Computed values

| formula | symmetry | system | method | remark | result |
|---|---|---|---|---|---|
| TiNi4 | R-3m | - | HSE06 | doubtful: the cell isn't fully relaxed | energy of formation -0.02 eV/atom |
| cubic SnAu<sub>4</sub>Ag | F-43m | - | PBEsol+SOC | - | theoretical band gap 0.00 eV |
| quartz (silica) | P3<sub>2</sub>21 | complex of sodium in an interstitial position and an aluminum substitutional on silicon | PBE0 | - | transition level above valence band (+1/0) 0.83 eV |
| tetragonal Al<sub>3</sub>NiRhRu | P4mm | - | PBEsol | - | density of states within about 0.2 eV of the Fermi level 0.281 states/eV per atom; shear modulus (Hill average) 113.0 GPa; Young's modulus (Hill average) 285.2 GPa; elastic constant C11 326.8 GPa; elastic constant C12 135.2 GPa; elastic constant C13 128.9 GPa |